Calculated properties

r2SCAN run on Ga₃AlPAs₃ (space group Pmm2) finished: lowest zone-center optical phonon frequency (negative if imaginary) = 73.14 cm⁻¹
PBEsol run on Ba₂TeH₂ (space group P-3m1), at 8 GPa finished: lowest zone-center optical phonon frequency (negative if imaginary) = 82.14 cm⁻¹, average high-frequency dielectric constant = 6.297, zero-frequency electronic refractive index (directional average) = 2.509
PET-MAD-S 1.6 (machine-learned potential) run on Mg2Zn3S4Se (space group I-4m2) finished: lowest zone-center optical phonon frequency (negative if imaginary) = 59.99 cm⁻¹, average lattice thermal conductivity at 300 K = 14.51 W/m-K, phonon thermal conductivity κ_ph in the plane normal to c at 300 K = 17.21 W/m-K, mean κ_lat of the monoisotopic crystal at T = 300 K = 15.32 W/m-K
PET-OMat-S (machine-learned potential) run on ScRhCu₂ (space group I4/mmm) finished: lowest zone-center optical phonon frequency (negative if imaginary) = 135.8 cm⁻¹
LDA run on BeZn₃S₄ (space group P-43m), +0.8% uniaxial deformation along [001] finished: lowest zone-center optical phonon frequency (negative if imaginary) = 96.18 cm⁻¹, average high-frequency dielectric constant = 5.987, zero-frequency electronic refractive index (directional average) = 2.447, birefringence (n_e − n_o) = 0.009
PBEsol run on InGa3Al2As6 (space group Pmm2) finished: lowest zone-center optical phonon frequency (negative if imaginary) = 47.93 cm⁻¹, average lattice thermal conductivity at 300 K = 17.65 W/m-K, mean κ_lat of the monoisotopic crystal at T = 300 K = 17.78 W/m-K
PBEsol run on alpha-V₂O₅, ε_biax = +1% in the (001) plane, all other strains zero finished: lowest zone-center optical phonon frequency (negative if imaginary) = 64.30 cm⁻¹, average high-frequency dielectric constant = 5.452, zero-frequency electronic refractive index (directional average) = 2.335; vs measured: unstrained V2O5 (Pmmn): electronic permittivity 4, refractive index 2.42
PBEsol run on InGaAl₂P₂Sb₂ (space group P2), under biaxial strain of +1.2% in the (001) plane finished: lowest zone-center optical phonon frequency (negative if imaginary) = 52.98 cm⁻¹
r²SCAN+D3(BJ) run on gray As (space group R-3m) finished: lowest zone-center optical phonon frequency (negative if imaginary) = 186.7 cm⁻¹
HSE06 run on Pt₄Pd₃Si (space group I4/mmm) finished: lowest zone-center optical phonon frequency (negative if imaginary) = 70.68 cm⁻¹
PBEsol run on NbNi₃ (space group Pmmn), -2% uniaxial deformation along [010] finished: lowest zone-center optical phonon frequency (negative if imaginary) = 142.4 cm⁻¹
PET-OMat-S (machine-learned potential) run on Fe6AlSi (space group P-6m2) finished: lowest zone-center optical phonon frequency (negative if imaginary) = 131.4 cm⁻¹
PBEsol run on InAl3AsSb3 (space group Cm), at 2 GPa finished: lowest zone-center optical phonon frequency (negative if imaginary) = 31.33 cm⁻¹
r2SCAN run on Na₂CsNbO₄ (space group I-42m), under biaxial strain of -1% in the (001) plane finished: lowest zone-center optical phonon frequency (negative if imaginary) = 91.78 cm⁻¹, average high-frequency dielectric constant = 2.844, zero-frequency electronic refractive index (directional average) = 1.686, birefringence (n_e − n_o) = 0.014
rVV10 run on TaGaSeCl₄ (space group C2), -1% uniaxial deformation along [100] finished: lowest zone-center optical phonon frequency (negative if imaginary) = 28.08 cm⁻¹
PET-OMAD-S (machine-learned potential) run on Cu₃BiS₄ (space group P-43m) finished: lowest zone-center optical phonon frequency (negative if imaginary) = 52.97 cm⁻¹
HSE06 run on YCo₂Ge₂ (space group I4/mmm), under biaxial strain of -1.5% in the (001) plane finished: lowest zone-center optical phonon frequency (negative if imaginary) = 150.3 cm⁻¹
LDA run on Cu₂STe (space group I-42d) (remark: doubtful: it relaxed to a cell whose proportions differ from the given one's by over 8%) finished: lowest zone-center optical phonon frequency (negative if imaginary) = 50.09 cm⁻¹
PBEsol run on Ca2InGaN2 (space group P4mm), at 6 GPa finished: lowest zone-center optical phonon frequency (negative if imaginary) = 116.0 cm⁻¹
SevenNet-0 (machine-learned potential) run on BeIn₂SiN₄ (space group I-42m) finished: lowest zone-center optical phonon frequency (negative if imaginary) = 139.5 cm⁻¹
EAM (force field) run on Ti₃Mo (space group Cmmm) finished: lowest zone-center optical phonon frequency (negative if imaginary) = 113.0 cm⁻¹
rigid-ion Morse (force field) run on MgZn₅O₆ (space group P31m) finished: lowest zone-center optical phonon frequency (negative if imaginary) = 115.4 cm⁻¹
optPBE-vdW run on Mn₂AlSi (space group P4/mmm) finished: lowest zone-center optical phonon frequency (negative if imaginary) = 199.0 cm⁻¹
r2SCAN run on RbSiH2 (space group C2), +2% biaxial strain in the (100) plane, other dimensions held finished: lowest zone-center optical phonon frequency (negative if imaginary) = 53.42 cm⁻¹, average high-frequency dielectric constant = 3.112, zero-frequency electronic refractive index (directional average) = 1.764